Simulation summary

When V5RhPt4 in P4/mmm is calculated with r²SCAN, the theoretical band gap is 0.00 eV. When Cd3Zn4Te7 in R3m is calculated with HSE06, the theoretical band gap is 1.68 eV.